DFT results

Q: What does r2SCAN give for rhombohedral Ba$_{3}$Ta$_{2}$O$_{8}$ in #166?
A: The total magnetic moment is 0.00 μB per formula unit.

Task: estimate the r2SCAN result for KNiZrF7 in Cmcm.
Answer: total magnetic moment per formula unit 2.0 μB

Q: What does r2SCAN give for rhombohedral ZrTa$_{2}$C$_{2}$ in #166?
A: The net moment is 0.00 μB/formula unit.

Task: estimate the r2SCAN result for triclinic Cu$_{8}$Ti$_{15}$SiO$_{40}$ in #1.
Answer: net magnetic moment per f.u. 0.00 μB

Q: What does r2SCAN give for orthorhombic Y$_{5}$Ni$_{2}$Te$_{2}$ in #63?
A: The net moment is 0.00 μB/formula unit.

Task: estimate the r2SCAN result for YAlSe3 in Pm.
Answer: magnetic moment 0.00 μB per formula unit

Q: What does revTPSS give for MnTiO$_{3}$-I?
A: The total magnetic moment per formula unit is 0.00 μB.

Task: estimate the PBE result for rhombohedral YTiO$_{3}$ in #167 (remark: another spin order may be lower).
Answer: total spin moment 0.99 μB per formula unit

Q: What does vdW-DF2 give for rhombohedral VCl$_{3}$ in #148?
A: The total spin moment per formula unit is 2.0 μB.

Task: estimate the PBEsol result for PdFe in R-3m.
Answer: net moment 3.16 μB/formula unit

Task: estimate the r2SCAN+rVV10 result for monoclinic Na$_{3}$ScF$_{6}$.
Answer: total spin moment 0.00 μB per formula unit

Task: estimate the r2SCAN+rVV10 result for Cr3WSb8 in P422 (remark: another spin order may be lower).
Answer: net magnetic moment 9.43 μB/formula unit

Task: estimate the HSE06 result for cubic Pb$_{2}$FeSbO$_{6}$ in #225 (remark: not the ground state).
Answer: total spin moment per formula unit 5.0 μB

Task: estimate the r2SCAN result for RbZnAlP2 in Pnma.
Answer: total magnetic moment 0.00 μB per formula unit

Task: estimate the r2SCAN result for orthorhombic Mn$_{3}$Te in #63 (remark: the magnetic order is undecided).
Answer: magnetic moment 2.8 μB/formula unit

Q: What does r2SCAN give for hexagonal WH$_{2}$ in #186?
A: The total spin moment is 0.00 μB per formula unit.

Q: What does r2SCAN give for tetragonal MnFe$_{2}$Rh in #139 (remark: doubtful: it relaxed to a cell whose proportions differ from the given one's by over 8%; another spin order may be lower)?
A: The total magnetic moment is 10.09 μB per formula unit.

Q: What does r2SCAN+rVV10 give for hexagonal Li$_{2}$Ir in #191?
A: The magnetic moment is 0.00 μB per formula unit.

Q: What does PBE give for rock-salt EuS in Fm-3m?
A: The net magnetic moment is 7.0 μB per formula unit.

Task: estimate the r2SCAN result for UFe2Ge2 in I4/mmm (remark: doubtful).
Answer: total magnetic moment per formula unit 2.40 μB

Q: What does HISS give for monoclinic GdGaO$_{3}$ in #12 (remark: another spin order may be lower)?
A: The magnetic moment is 7.0 μB per formula unit.

Task: estimate the r2SCAN result for rhombohedral Sc$_{2}$Mg$_{2}$Hf in #166 (remark: the magnetic order is undecided).
Answer: net magnetic moment per f.u. 0.98 μB

Q: What does r2SCAN give for monoclinic Ba$_{8}$PdTe$_{5}$O$_{24}$ in #12 (remark: the magnetic order is undecided)?
A: The total spin moment is 1.00 μB per formula unit.

Q: What does r2SCAN give for rhombohedral Co$_{2}$Mn$_{3}$FeO$_{8}$ in #166 (remark: another spin order may be lower)?
A: The magnetic moment per formula unit is 10.91 μB.

Task: estimate the r2SCAN+rVV10 result for LiTe2 in P-3m1.
Answer: net magnetic moment per f.u. 0.00 μB

Task: estimate the r2SCAN result for rhombohedral Rb$_{2}$KPu$_{3}$O$_{12}$ in #166.
Answer: total magnetic moment per formula unit 1.00 μB

Q: What does r2SCAN+rVV10 give for orthorhombic TlH$_{3}$S$_{2}$ in #26?
A: The total magnetic moment is 0.00 μB per formula unit.

Q: What does PBE give for hexagonal PdCo$_{3}$ in #187?
A: The total magnetic moment is 5.53 μB/formula unit.

Q: What does r2SCAN+rVV10 give for trigonal FeInTeO$_{6}$ in #150?
A: The total magnetic moment is 0.00 μB/formula unit.

Task: estimate the r2SCAN result for Ba2VO3H in Immm.
Answer: magnetic moment per formula unit 0.00 μB

Q: What does r2SCAN+rVV10 give for Tb2MgNi2 in P4/mbm (remark: 4f moments left out)?
A: The total spin moment is 0.00 μB/formula unit.

Q: What does r2SCAN+rVV10 give for cubic CaCd$_{3}$O$_{4}$ in #221?
A: The total magnetic moment per formula unit is 0.00 μB.